{"compound": "GaAlSb2", "space_group": "P-4m2", "system": "Mg on Ga's site", "method": "r2SCAN+rVV10 with HSE06 band edges", "(−/0) charge transition level above the VBM [eV]": 0.02, "(−/0) charge transition level below the CBM [eV]": 1.08}
{"compound": "SrTmCuSe3", "space_group": "Cmcm, No. 63", "method": "r2SCAN meta-GGA", "unsigned quadrupole coupling constant (QCC) of Cu [MHz]": 5.61, "highest-frequency Cu NQR line [MHz]": 3.00}
{"compound": "Se36S17I", "space_group": "C2", "method": "r2SCAN+D3(BJ)", "computed largest energy gap near the Fermi level [eV]": 0.629, "computed energy gap between occupied and unoccupied states [eV]": 0.211}
{"compound": "Ti5Rh4Ga", "space_group": "P4/mmm", "method": "r2SCAN meta-GGA", "magnetic moment per atom [μ_B/atom]": 0.12}
{"compound": "Sc2ZrNi4Si4", "space_group": "Immm", "system": "Pb substituting for Si (6-fold site), 1 in 16", "method": "r2SCAN+rVV10", "energy of substitution [eV]": 2.67}
{"compound": "Ca2CuFeO3Se", "space_group": "P4/nmm, No. 129", "method": "r2SCAN meta-GGA", "electric field gradient V_zz at Cu [×10²¹ V/m²]": -0.63, "asymmetry parameter η of the Cu EFG tensor": 0.00, "unsigned quadrupole coupling constant (QCC) of Cu [MHz]": 3.36, "highest-frequency Cu NQR line [MHz]": 1.68, "electric field gradient V_zz at Fe [×10²¹ V/m²]": 3.65, "asymmetry parameter η of the Fe EFG tensor": 0.00}
{"compound": "C10H6CuN6O8", "space_group": "P-1, No. 2", "method": "r2SCAN+rVV10 shifted to the HSE06 gap", "long-wavelength refractive index": 1.73, "high-frequency relative permittivity": 3.00, "index of refraction at 589 nm": 1.76, "Δn (long-wavelength limit)": 0.276, "Δn(589 nm)": 0.296, "Abbe coefficient": 31}
{"compound": "BaAu6Zn12", "space_group": "R-3m, No. 166", "method": "r2SCAN meta-GGA", "per-atom electron population of the occupied Ba(5p) states": 6.0, "barycentre of the filled part of the Ba 5p band referenced to the Fermi energy [eV]": -13.94, "per-atom electron population of the occupied Au(5d) states": 9.8, "barycentre of the filled part of the Au 5d band referenced to the Fermi energy [eV]": -5.13, "per-atom electron population of the occupied Zn(3d) states": 10, "barycentre of the filled part of the Zn 3d band referenced to the Fermi energy [eV]": -7.55}
{"compound": "Ag4Cu3F10", "space_group": "Immm, No. 71", "method": "r2SCAN+U", "mean Ag Bader volume [Å3]": 19.0, "mean Cu Bader volume [Å3]": 8.1, "mean F Bader volume [Å3]": 12.0}
{"compound": "Sc3ZrPd4", "space_group": "R-3m, No. 166", "method": "r2SCAN meta-GGA", "ΔH_f [eV atom⁻¹]": -0.82}
{"compound": "Cs2S2O6", "space_group": "P63mc, No. 186", "method": "r2SCAN+rVV10", "magnetic moment per atom [μ_B/atom]": 0.00}
{"compound": "CaNi2Fe(PO4)3", "space_group": "Imma, No. 74", "method": "r2SCAN+U", "Ca phonon band center [cm⁻¹]": 144, "Ni phonon band center [cm⁻¹]": 225, "Fe phonon band center [cm⁻¹]": 265, "P phonon band center [cm⁻¹]": 638, "O phonon band center [cm⁻¹]": 520}
{"compound": "PtSiSb", "space_group": "Pbca, No. 61", "system": "at 600 K", "method": "r2SCAN meta-GGA", "lattice thermal conductivity along the a axis within a single 100 nm grain [W/mK]": 5.8, "κ_L along b in a single 100 nm grain [W/mK]": 4.2, "lattice thermal conductivity κ_L of an individual 100 nm crystallite along the c axis [W/mK]": 3.3}
{"compound": "C4H5IN4O2", "space_group": "P-1", "method": "r2SCAN+rVV10 shifted to the HSE06 gap", "long-wavelength refractive index": 1.84, "high-frequency relative permittivity": 3.38, "index of refraction at 589 nm": 1.90, "Δn (long-wavelength limit)": 0.470, "Δn(589 nm)": 0.537, "Abbe coefficient": 16}
{"compound": "NiV2O6", "space_group": "C2/m, No. 12", "method": "r2SCAN+U", "Ni phonon band center [cm⁻¹]": 189, "V phonon band center [cm⁻¹]": 384, "O phonon band center [cm⁻¹]": 450}
{"compound": "Ba3Al2N4", "space_group": "C2/c, No. 15", "method": "r2SCAN meta-GGA", "⟨q_Bader⟩(Ba) [e]": 1.34, "⟨q_Bader⟩(Al) [e]": 2.43, "⟨q_Bader⟩(N) [e]": -2.22}
{"compound": "EuIr2", "space_group": "Fd-3m", "lab value": "band gap = 0 eV (a metal, no gap)", "method": "r2SCAN meta-GGA", "computed band gap [eV]": 0.00}
{"compound": "Y7CoSe5", "space_group": "Cmc21, No. 36", "method": "r2SCAN meta-GGA", "electric field gradient V_zz at Co [×10²¹ V/m²]": -4.70, "asymmetry parameter η of the Co EFG tensor": 0.89, "unsigned quadrupole coupling constant (QCC) of Co [MHz]": 47.7, "highest-frequency Co NQR line [MHz]": 9.36}
{"compound": "TaV2Fe3", "space_group": "P4/mmm, No. 123", "method": "r2SCAN meta-GGA", "per-atom electron population of the occupied Ta(5d) states": 4.1, "barycentre of the filled part of the Ta 5d band referenced to the Fermi energy [eV]": -2.61, "per-atom electron population of the occupied V(3d) states": 3.9, "barycentre of the filled part of the V 3d band referenced to the Fermi energy [eV]": -2.39, "per-atom electron population of the occupied Fe(3d) states": 6.8, "barycentre of the filled part of the Fe 3d band referenced to the Fermi energy [eV]": -2.71}
{"compound": "Amm2 BaTiO3(010) on Fd-3m Si(100), fit 2", "method": "r2SCAN+rVV10 with HSE06 band edges", "E_v(film) - E_v(substrate) [eV]": -2.98, "E_c(film) - E_c(substrate) [eV]": -0.577}
{"compound": "Sc3Au4Zn2In2", "space_group": "P-3m1, No. 164", "method": "r2SCAN meta-GGA", "⟨q_Bader⟩(Sc) [e]": 1.63, "⟨q_Bader⟩(Au) [e]": -1.43, "⟨q_Bader⟩(Zn) [e]": 0.00, "⟨q_Bader⟩(In) [e]": 0.43}
{"compound": "OsRuRh8", "space_group": "P2/m, No. 10", "method": "r2SCAN meta-GGA", "ΔH_f [eV atom⁻¹]": 0.01}
{"compound": "P4/mbm Ta3B2(100) on P3121 Te(10-10)", "method": "r2SCAN+rVV10 with HSE06 band edges", "remark": "this method failed a lab check: a barrier's change between two metals on one substrate", "n-type barrier height [eV]": 0.459, "p-type barrier height [eV]": -0.0472}
{"compound": "Dy2MgSi2", "space_group": "P4/mbm, No. 127", "method": "r2SCAN meta-GGA", "λ_dip (reflectance) [nm]": 390, "R at the reflectance dip [%]": 45}